Task: estimate the r2SCAN result for Ni2SbTe (space group P-6m2, no. 187).
Answer: wavelength of the dip in R(λ) 440 nm and reflectivity at the dip 36 %

Q: What does r2SCAN give for Fe4Zr4Ge7 (space group I4/mmm, no. 139)?
A: The magnetic moment per atom is 0.00 μB per atom.

Q: What does r2SCAN give for Y2AsS (space group R-3m, no. 166)?
A: The sulfur 3p band centre (filled states only, Fermi level at zero) is -5.33 eV.

Task: estimate the r2SCAN+U result for NiGeB2O6 (space group R-3, no. 148).
Answer: magnetic moment on the nickel atom 1.74 μB